{"formula": "intermetallic AgZnSn", "sg": "I4/mmm", "xc": "DFT (r2SCAN)", "reflectance at 450 nm [%]": 77, "reflectance at 550 nm [%]": 75, "reflectance at 633 nm [%]": 77, "reflectance at 650 nm [%]": 78}
{"formula": "intermetallic Y₃Au₄Ga₂", "sg": "C2/m", "xc": "DFT (r2SCAN)", "reflectance at 450 nm [%]": 42, "reflectance at 550 nm [%]": 50, "reflectance at 633 nm [%]": 58, "reflectance at 650 nm [%]": 59}
{"formula": "intermetallic CaNiIr₂Al₄", "sg": "R-3m", "xc": "DFT (r2SCAN)", "reflectance at 450 nm [%]": 46, "reflectance at 550 nm [%]": 55, "reflectance at 633 nm [%]": 59, "reflectance at 650 nm [%]": 59}
{"formula": "ScRhSb (scandium rhodium antimonide)", "sg": "F-43m", "xc": "DFT (r2SCAN)", "reflectance at 450 nm [%]": 48, "reflectance at 550 nm [%]": 38, "reflectance at 633 nm [%]": 32, "reflectance at 650 nm [%]": 30}